Calculated properties

Crystal & Space group & Method & Result & experiment \\
\hline
Mn2GaC & R-3m & r2SCAN meta-GGA & Néel temperature 1200 K; mean-field ordering temperature 1620 K; TCW 1280 K; magnon bandwidth W 501 meV; maximum magnon velocity v_max 33 km/s & - \\
Na4LiOsO6 & C2/m & r2SCAN meta-GGA & Néel temperature 36 K; mean-field ordering temperature 50 K; TCW 17 K; magnon bandwidth W 42 meV; maximum magnon velocity v_max 8.8 km/s; smallest spin wave velocity 4.0 km/s & - \\
ZnMnTe2 & P-4m2 & r2SCAN meta-GGA & Néel temperature 148 K; mean-field ordering temperature 245 K; TCW -285 K; magnon bandwidth W 26 meV; maximum magnon velocity v_max 13 km/s; smallest spin wave velocity 5.7 km/s & - \\
Cs2NbCl4F2 & I4/mmm & r²SCAN+rVV10 & Néel temperature 6.0 K; mean-field ordering temperature 14 K; TCW -15 K; magnon bandwidth W 7.5 meV; maximum magnon velocity v_max 5.9 km/s & - \\
titanium dibromide (TiBr2) & P-3m1 & r²SCAN+U+rVV10 & Néel temperature 12 K; mean-field ordering temperature 43 K; TCW -115 K; magnon bandwidth W 19 meV; maximum magnon velocity v_max 9.7 km/s; smallest spin wave velocity 0.89 km/s & TiBr2 (phase not stated): Curie-Weiss temperature -1110 K (90 to 300 K) \\
MnFe(PO4)2 & Pmn21 & r²SCAN+U & Néel temperature 58 K; mean-field ordering temperature 140 K; TCW -150 K; magnon bandwidth W 19 meV; maximum magnon velocity v_max 4.9 km/s; smallest spin wave velocity 2.2 km/s & - \\
C14H12F2MnO6 & P21/c & r²SCAN+rVV10 & Néel temperature 7.8 K; mean-field ordering temperature 20 K; TCW -23 K; magnon bandwidth W 2.2 meV; maximum magnon velocity v_max 1.2 km/s & - \\
Li11Co2O8 & Pmm2 & r²SCAN+U & Néel temperature 8.9 K; mean-field ordering temperature 14 K; TCW -0.69 K; magnon bandwidth W 1.9 meV; maximum magnon velocity v_max 1.3 km/s & - \\
NaCrSnS4 & Pm & r2SCAN meta-GGA & Néel temperature 68 K; mean-field ordering temperature 163 K; TCW 4.4 K; magnon bandwidth W 46 meV; maximum magnon velocity v_max 13 km/s & - \\
Zn2NiWO6 & P21/c & r²SCAN+U & Néel temperature 16 K; mean-field ordering temperature 23 K; TCW -32 K; magnon bandwidth W 7.1 meV; maximum magnon velocity v_max 4.8 km/s; smallest spin wave velocity 3.2 km/s & - \\
gadolinium pyrogermanate (Gd2Ge2O7) & C2/m & r2SCAN meta-GGA & Néel temperature 3.5 K; mean-field ordering temperature 8.9 K; TCW -8.8 K & - \\
Ag2Cr3SbS8 & R-3m & r2SCAN meta-GGA & Néel temperature 154 K; mean-field ordering temperature 231 K; TCW 116 K; magnon bandwidth W 60 meV; maximum magnon velocity v_max 9.4 km/s; smallest spin wave velocity 6.3 km/s & - \\
Cs2TcBr5Cl & I4mm & r²SCAN+rVV10 & Néel temperature 7.0 K; mean-field ordering temperature 18 K; TCW -43 K; magnon bandwidth W 5.3 meV; maximum magnon velocity v_max 4.2 km/s & - \\
HgMnGa4S8 & P-4 & r2SCAN meta-GGA & Néel temperature 9.5 K; mean-field ordering temperature 16 K; TCW -22 K; magnon bandwidth W 2.0 meV; maximum magnon velocity v_max 1.6 km/s; smallest spin wave velocity 0.48 km/s & - \\
AcMn3Ga4O12 & Im-3 & r²SCAN+U & Néel temperature 29 K; mean-field ordering temperature 56 K; TCW -85 K; magnon bandwidth W 7.6 meV; maximum magnon velocity v_max 2.2 km/s & - \\
HfZr3Fe4 & P4/mmm & r2SCAN meta-GGA & Néel temperature 552 K; mean-field ordering temperature 657 K; TCW 325 K; magnon bandwidth W 367 meV; smallest spin wave velocity 40 km/s & - \\
MnGe3Br8 & R-3m & r²SCAN+U+rVV10 & Néel temperature 0.65 K; mean-field ordering temperature 1.9 K; TCW -5.7 K; magnon bandwidth W 0.39 meV; maximum magnon velocity v_max 0.33 km/s & - \\
Li6CoO4 & P42/nmc & r²SCAN+U & Néel temperature 2.8 K; mean-field ordering temperature 4.0 K; TCW -3.7 K; magnon bandwidth W 0.69 meV; maximum magnon velocity v_max 0.34 km/s & - \\